Simulation summary

## tetragonal Sr₂IrPd₃Ge₄ in P-4m2
r²SCAN results
states at the Fermi level per eV per atom of its element (Sr 4d): 0.36
states at the Fermi level per eV per atom of its element (Ir 5d): 0.76
states at the Fermi level per eV per atom of its element (Pd 4d): 0.28
states at the Fermi level per eV per atom of its element (Ge 4s): 0.042
states at the Fermi level per eV per atom of its element (Ge 4p): 0.42

## tetragonal FeNi₁₂In₃ in P4/mmm
r²SCAN results
states at the Fermi level per eV per atom of its element (Ni 3d): 0.62
states at the Fermi level per eV per atom of its element (Fe 3d): 0.22
states at the Fermi level per eV per atom of its element (In 5s): 0.090
states at the Fermi level per eV per atom of its element (In 5p): 0.16

## orthorhombic RbZnSbTe₃ in Cmcm
r2SCAN+rVV10 results
states at the Fermi level per eV per atom of its element (Zn 3d): 0.001
states at the Fermi level per eV per atom of its element (Sb 5s): 0.016
states at the Fermi level per eV per atom of its element (Sb 5p): 0.057
states at the Fermi level per eV per atom of its element (Te 5s): 0.001
states at the Fermi level per eV per atom of its element (Te 5p): 0.024

## monoclinic Y₁₀Al₄Ge₁₁ in C2/m
r²SCAN results
states at the Fermi level per eV per atom of its element (Y 4d): 0.69
states at the Fermi level per eV per atom of its element (Al 3p): 0.17
states at the Fermi level per eV per atom of its element (Ge 4s): 0.026
states at the Fermi level per eV per atom of its element (Ge 4p): 0.20

## orthorhombic Sc₂Se in Pnma
r²SCAN results
states at the Fermi level per eV per atom of its element (Sc 3d): 0.95
states at the Fermi level per eV per atom of its element (Se 4p): 0.041

## La3PtBi in Pnma
r2SCAN+rVV10 results
states at the Fermi level per eV per atom of its element (La 5d): 0.94
states at the Fermi level per eV per atom of its element (La 4f): 0.085
states at the Fermi level per eV per atom of its element (Pt 5d): 0.088
states at the Fermi level per eV per atom of its element (Bi 6s): 0.014
states at the Fermi level per eV per atom of its element (Bi 6p): 0.10

## tetragonal Ni₅ZnAl₂ in I4/mmm
r²SCAN results
states at the Fermi level per eV per atom of its element (Ni 3d): 0.64
states at the Fermi level per eV per atom of its element (Zn 3d): 0.008
states at the Fermi level per eV per atom of its element (Al 3p): 0.24

## VMn2NiP2 in Pmc21
r²SCAN results
states at the Fermi level per eV per atom of its element (V 3d): 0.23
states at the Fermi level per eV per atom of its element (Mn 3d): 0.21
states at the Fermi level per eV per atom of its element (Ni 3d): 0.069
states at the Fermi level per eV per atom of its element (P 3p): 0.029